At the r²SCAN+rVV10 level, CsPrS$_{2}$ [P6$_{3}$/mmc, hexagonal] shows an in-plane electron effective mass m*$_{ab}$ of 0.51 m0 and an effective mass of electrons along the crystallographic c axis of 0.62 m0.
At the r2SCAN level, BiScGeO$_{5}$ [C2/c, monoclinic] shows an effective mass of electrons in the [101] direction of 0.55 m0, a m$_{e}$* at 6° from [10$\bar{1}$] of 1.4 m0 and an electron effective mass along the b axis of 3.0 m0.
At the r²SCAN+rVV10 level, AgBi$_{2}$O$_{3}$F [P2$_{1}$/m, monoclinic] shows an electron effective mass along the b axis of 0.49 m0, a m$_{e}$* at 2° from c of 0.79 m0 and an electron eff. mass (2° off the (100) normal) of 2.4 m0.
According to r²SCAN+rVV10, Bi$_{2}$O$_{2}$ICl [P4mm, tetragonal] has an in-plane electron effective mass m*$_{ab}$ of 0.29 m0 and an effective mass of electrons along the crystallographic c axis of 1.0 m0.
At the r2SCAN level, AcScMoO6 [P312] shows an in-plane electron effective mass m*$_{ab}$ of 3.6 m0 and an effective mass of electrons along the crystallographic c axis of 1.8 m0.
At the r²SCAN+rVV10 level, Li$_{2}$AgOsCl$_{8}$ [P$\bar{1}$, triclinic] shows a m$_{e}$* at 5° from [1$\bar{1}$0] of 3.7 m0 and a m$_{e}$* at 7° from [01$\bar{1}$] of 11 m0.
At the r²SCAN+rVV10 level, C9H10ClNO5S [P-1] shows a m$_{e}$* at 5° from a of 2.8 m0, an electron effective mass at 11° from the b axis of 18 m0 and an electron m* at 3° relative to the a–b plane normal of 35 m0.
At the r²SCAN+U+rVV10 level, BaCaMn$_{2}$Cl$_{8}$ [P$\bar{3}$, trigonal] shows an in-plane electron effective mass m*$_{ab}$ of 1.4 m0.
At the r²SCAN+rVV10 level, Li$_{2}$MgSnBr$_{6}$ [R3, rhombohedral] shows an in-plane electron effective mass m*$_{ab}$ of 0.63 m0 and an effective mass of electrons along the crystallographic c axis of 3.6 m0.
According to r²SCAN+U, Mn3Ti3Sn2O16 [Cm] has an electron effective mass along the b axis of 2.3 m0, a m$_{e}$*[100] of 5.4 m0 and an out-of-plane (⊥ ab) electron effective mass m* of 13 m0.
At the r2SCAN level, Li$_{2}$PtO$_{3}$ [C2/m, monoclinic] shows an electron m* at 26° relative to the a–b plane normal of 1.0 m0, an electron effective mass along the b axis of 1.3 m0 and a m$_{e}$* at 26° from a of 3.5 m0.
According to r²SCAN+U, FeOF [P4$_{1}$2$_{1}$2, tetragonal] has an in-plane electron effective mass m*$_{ab}$ of 26 m0 and an effective mass of electrons along the crystallographic c axis of 1.6 m0.
At the r2SCAN level, AgGaCr$_{2}$O$_{8}$ [P$\bar{3}$, trigonal] shows an in-plane electron effective mass m*$_{ab}$ of 3.2 m0 and an effective mass of electrons along the crystallographic c axis of 5.4 m0.
At the r²SCAN+U+rVV10 level, Na$_{2}$MnBr$_{2}$Cl$_{2}$ [Cmmm, orthorhombic] shows an effective mass of electrons along the crystallographic c axis of 0.70 m0.
At the r²SCAN+U level, LaCoF$_{5}$ [C2/c, monoclinic] shows a m$_{e}$*[100] of 48 m0.
At the r2SCAN level, Gd$_{4}$VO$_{4}$Se$_{4}$ [C2/m, monoclinic] shows an electron effective mass along the b axis of 7.0 m0 and a m$_{e}$* at 5° from c of 16 m0.